Simulation summary

r2SCAN+rVV10 predicts that Fr4FeGa3S8 [P1] has an average Bader volume of Fr of 42.8 Å^3, an average Bader volume of Fe of 12.0 Å^3, an average Bader volume of Ga of 12.2 Å^3 and an average Bader volume of S of 34.7 Å^3.
r2SCAN predicts that InAg2Mg [P63/mmc] has an average Bader volume of Mg of 7.1 Å^3, an average Bader volume of Ag of 23.9 Å^3 and an average Bader volume of In of 23.8 Å^3.